| Crystal | Symmetry | Case | Functional | Remark | Result |
|---|---|---|---|---|---|
| SnInTmCl$_6$ | P312, trigonal | - | r2SCAN+rVV10 | 4f levels left out | formation energy relative to the convex hull 53 meV/atom; theoretical density 3.63 g/cm3; formation energy E$_f$ calculated with spin–orbit coupling (SOC) -1.785 eV per atom |
| NbTe$_2$ | R3m, rhombohedral | - | r2SCAN+rVV10 | - | relative change in magnetic moment per unit volumetric strain, (dM/M)/(dV/V) 1.85; bulk modulus (K) 28.7 GPa |
| SrCoAsO$_5$H | P2$_1$2$_1$2$_1$, orthorhombic | - | r2SCAN+U | - | electric field gradient V$_{zz}$ at As 2.96 ×10²¹ V/m²; quadrupole asymmetry parameter for arsenic 0.71; abs(C$_Q$) for As 22.2 MHz; highest ν$_{NQR}$(As) 12.0 MHz |
| BiTeO$_4$ | Cc, monoclinic | - | r2SCAN | - | formation energy relative to the convex hull 0.0 meV/atom; atomization energy per atom 3.88 eV per atom; theoretical density 7.90 g/cm3; formation energy E$_f$ calculated with spin–orbit coupling (SOC) -1.132 eV per atom |
| Os$_3$CoY$_2$ | R$\bar{3}$m, rhombohedral | - | r2SCAN | - | Y local moment -0.07 Bohr magnetons; Co local moment 1.50 Bohr magnetons |
| AlNbW$_2$ | P4$_2$/mmc, tetragonal | - | PBEsol | - | ρ(300 K) 52 μΩ cm |
| amorphous In14Ge11Te75 | - | - | r2SCAN+rVV10 | a learned potential made the glass | mass per unit volume 5.64 g/cm3 |
| AcS$_2$ | P2$_1$/c, monoclinic | - | r2SCAN+rVV10 | - | electron m* at 3° relative to the c axis 0.34 m0; effective mass of electrons along the crystallographic b axis 0.36 m0; electron effective mass m* along a direction tilted 3° from the reciprocal axis a* 0.58 m0 |
| Cr$_6$HfP$_4$ | P$\bar{6}$m2, hexagonal | - | PBEsol | - | bulk elastic modulus 239 GPa |
| Co$_2$Fe | C2/m, monoclinic | - | HSE06 | - | calculated energy band gap 0.0 eV |
| Al$_4$Fe$_5$Gd | Pmmm, orthorhombic | (0 0 1)-oriented surface | r2SCAN | - | work function Φ 2.1 eV |
| melt-quenched amorphous Sb$_{0.12}$Te$_{0.78}$S$_{0.1}$ | - | - | r2SCAN with HSE06's shift | a learned potential made the glass | real part of the refractive index at 1550 nm 4.749 |
| SnCd$_2$As$_4$ | Pnma, orthorhombic | - | r2SCAN+rVV10 | - | mean on-site force constant Φ$_{ii}$ of Cd 74 N/m; mean on-site force constant Φ$_{ii}$ of Sn 164 N/m; mean on-site force constant Φ$_{ii}$ of As 140 N/m |
| CdZr$_3$ | Pm$\bar{3}$n, cubic | - | PET-OMAD-S (machine-learned potential) | - | cell volume per atom 21 Å^3/atom |
| Pm-3m VTc(100) on Fd-3m ZnGa2O4(100), fit 2 | - | - | r2SCAN+rVV10 with HSE06 band edges | this method failed a lab check: a barrier's change between two metals on one substrate | electron Schottky barrier 1.05 eV; hole Schottky barrier 3.37 eV |
| bixbyite-type Pr$_2$O$_3$(100)/tetragonal Ba$_2$SnO$_4$(001) stack | - | - | r2SCAN+rVV10 with HSE06 band edges | 4f levels left out | valence band offset ΔE$_v$ (positive if lower in Ba$_2$SnO$_4$) -0.154 eV; conduction band offset ΔE$_c$ (positive if lower in Ba$_2$SnO$_4$) 0.469 eV |
| La2MgHf | P4/mmm | - | r2SCAN | - | plasma energy ħω_p 3.87 eV; r.m.s. Fermi speed 4.15 ×10⁵ m/s; ρ$_{0λ}$ product 14.5 ×10⁻¹⁶ Ω m²; minimum plasma frequency 2.75 eV; maximum plasma frequency 4.33 eV; product of resistivity and electron mean free path along the most favourable axis 11.8 ×10⁻¹⁶ Ω m² |
| MgZn2SeTe2 | P3m1 | - | HSE06 | - | calculated maximum bandgap in the neighbourhood of the Fermi energy 1.533 eV; calculated E$_{gap}$ (HOMO-LUMO) 1.533 eV |
| ThBaS$_3$ | Pnma, orthorhombic | - | r2SCAN+rVV10 | - | electric field gradient V$_{zz}$ at Ba -7.04 ×10²¹ V/m²; quadrupole asymmetry parameter for barium 0.94; abs(C$_Q$) for Ba 40.2 MHz; highest ν$_{NQR}$(Ba) 22.9 MHz; electric field gradient V$_{zz}$ at Th -9.36 ×10²¹ V/m²; quadrupole asymmetry parameter for thorium 0.96 |
| Sc3Mn2Ag | P4/mmm | - | r2SCAN | doubtful: it relaxed to a cell whose proportions differ from the given one's by over 8% | bulk elastic modulus 68 GPa |
| Fe7CoN2 | I4/mmm | - | PET-OMat-S (machine-learned potential) | - | single-crystal elastic constant C44 44.38 GPa; VRH Poisson's ratio 0.339; isotropic aggregate V$_P$ 5.310 km/s; polycrystalline shear wave velocity 2.622 km/s; Debye characteristic temperature from elastic data 398.0 K |
| SrLaGa4 | P6/mmm | - | r2SCAN | - | cell volume per atom 25 Å^3/atom |
| AlPdNiZr | P$\bar{3}$m1, trigonal | - | r2SCAN | - | electric field gradient V$_{zz}$ at Zr -6.48 ×10²¹ V/m²; quadrupole asymmetry parameter for zirconium 0.00; abs(C$_Q$) for Zr 27.6 MHz; highest ν$_{NQR}$(Zr) 8.28 MHz; electric field gradient V$_{zz}$ at Ni -1.10 ×10²¹ V/m²; quadrupole asymmetry parameter for nickel 0.00 |
| PtBe$_2$Br$_8$ | C2/m, monoclinic | - | HSE06 | - | calculated direct band gap 2.33 eV; bandgap calculated with spin–orbit coupling (SOC) 2.17 eV; calculated direct band gap with SOC 2.31 eV |